Computed values

Formula & Theory & Interface energy [J/m²] \\
\hline
Ni3Si on Si(001), with segregated Ti & r2SCAN & 0.32 \\
Hf$_{2}$Ga contact to BeTe (001) & r2SCAN & 0.44 \\
Ir contact to ZnS (110) & r2SCAN & 1.80 \\
PtGa$_{2}$ contact to Si (110) & r2SCAN & 0.80 \\
TiS on AlAs(001) & r2SCAN & 0.79 \\
ZrB$_{2}$ contact to Si (110) & r2SCAN & 1.71 \\
Ag$_{3}$Sn contact to AlN (0001) & r2SCAN & 2.00 \\
PdSi on Si(110), with segregated W & r2SCAN & 1.12 \\
PdAs2 on 4H-SiC(000-1) & r2SCAN & 1.60 \\
Au3Cu on Si(111) & r2SCAN & 0.51 \\
BaGe$_{6}$ contact to Si (110) & r2SCAN & 0.41 \\
Er$_{3}$Si$_{5}$ contact to Si (111), with Au segregation & r2SCAN & 0.27 \\
CaPb3 on AlN(10-10) & r2SCAN & 1.49 \\
Ni$_{3}$Ge contact to InP (110) & r2SCAN & 0.71 \\
WIr contact to CdSe (10$\bar{1}$0) & r2SCAN & 1.41 \\
RuO$_{2}$ contact to CdS (0001) & r2SCAN & 0.381 \\
YRh contact to c-BN (110) & r2SCAN & 2.55 \\
NbRh3 on ZnTe(110) & r2SCAN & 1.28 \\
VSn$_{2}$ contact to BeTe (001) & r2SCAN & 0.74 \\
Sc$_{3}$RuC$_{4}$ contact to AlGaAs$_{2}$ (110) & r2SCAN & -0.21 \\
PtSn contact to 6H-SiC (000$\bar{1}$) & r2SCAN & 1.35 \\
Zr$_{3}$Cu$_{4}$Si$_{2}$ contact to InP (100) & r2SCAN & 0.08 \\
Ta on CdS(0001) & r2SCAN & -0.320 \\
Gd3Si5 on Ge(001) & r2SCAN & -0.212 \\
RuAl on ZnS(001) & r2SCAN & 0.73 \\
Ba contact to 6H-SiC (000$\bar{1}$) & r2SCAN & 1.35 \\
YC2 on GaN(000-1) & r2SCAN & 0.91 \\
Hf$_{2}$Cu contact to AlGaSb$_{2}$ (001) & r2SCAN & 0.06 \\
Zn contact to CdSe (10$\bar{1}$0) & r2SCAN & 0.295 \\
NbAu2 on GaN(10-10) & r2SCAN & 1.34 \\
Na contact to BeTe (001) & r2SCAN & -1.80 \\
ScGa2 on AlGaSb2(110) & r2SCAN & 0.57 \\